Simulation summary

HSE06 predicts that Sb4SiSe4S4 (Imm2) has a unit cell volume of 715.7 Å³ and a number of atoms in the cell of 26.
PBEsol predicts that CdP2 (I4122) has a unit cell volume of 260.6 Å³ and a number of formula units Z of 4.
r²SCAN gives ThIr2Ge2 (P4/nmm) a unit cell volume (Z = 2) of 183.5 Å³ and a volume per atom of 18.35 Å³.
HSE06 gives Sr3Sn2GeF18 (Immm) a unit cell volume of 976.3 Å³ and a number of formula units Z of 2.
PBE gives rhombohedral InBSb₂ (#160) a unit cell volume (hexagonal axes, Z = 3) of 328.1 Å³ and a volume per atom of 27.34 Å³.
revPBE predicts that NiMo (P4/mmm) has a unit cell volume of 26.79 Å³, a number of atoms in the cell of 2 and a volume per atom of 13.40 Å³.
HSE06+D3 gives C16H4I4N4 (P-1) a unit cell volume (Z = 1) of 444.6 Å³.
r2SCAN+U predicts that Mn2SiTeF6 (Fdd2) has a unit cell volume (80 atoms) of 1371 Å³.
HSE06 gives Li2CdGeS4 (Pmn21) a unit cell volume of 341.9 Å³ and a number of formula units Z of 2.
PBEsol predicts that rhombohedral YAgSeTe (#166) has a unit cell volume (hexagonal axes) of 626.3 Å³ and a number of formula units Z of 6.
r²SCAN gives trigonal In₅AlAs₃Bi₃ (#156) a unit cell volume of 387.4 Å³ and a number of formula units Z of 1.
r²SCAN gives hexagonal Ti₂RhAl₃ (#194) a unit cell volume of 185.9 Å³ and a number of atoms in the cell of 12.
HSE06 gives monoclinic Cd₅HgS₃TeSe₂ (#8) a unit cell volume of 679.1 Å³ and a number of formula units Z of 2.
optB88-vdW gives cubic Nb₃In (#223) a unit cell volume (Z = 2) of 151.2 Å³ and a volume per atom of 18.89 Å³.
r²SCAN predicts that trigonal Li₂PbS₂ (#164) has a unit cell volume of 101.2 Å³, a number of formula units Z of 1 and a volume per atom of 20.25 Å³.
PBEsol predicts that trigonal Cd₂ZnSe₃ (#156) has a unit cell volume (6 atoms) of 156.8 Å³.
r²SCAN gives orthorhombic Fe₅B₆ (#65) a unit cell volume of 172.7 Å³ and a number of atoms in the cell of 22.
HSE06 predicts that orthorhombic ZnGeN₂ (#26) has a unit cell volume of 90.72 Å³ and a number of atoms in the cell of 8.
r²SCAN predicts that CaLaPd2 (P4/mmm) has a unit cell volume (Z = 1) of 93.04 Å³.
rVV10 gives monoclinic YSbS₄ (#10) a unit cell volume (Z = 1) of 147.3 Å³.
r2SCAN+rVV10 predicts that tetragonal Bi₂O₂S (#139) has a unit cell volume (Z = 2) of 174.8 Å³.
r²SCAN predicts that orthorhombic Hf₃MnN (#63) has a unit cell volume of 327.8 Å³ and a number of formula units Z of 4.
rev-vdW-DF2 gives Zr2S3Se (Pm) a unit cell volume of 138.9 Å³, a number of atoms in the cell of 6 and a volume per atom of 23.15 Å³.
r2SCAN-L gives L12 FePd₃ a unit cell volume of 58.84 Å³, a number of formula units Z of 1 and a volume per atom of 14.71 Å³.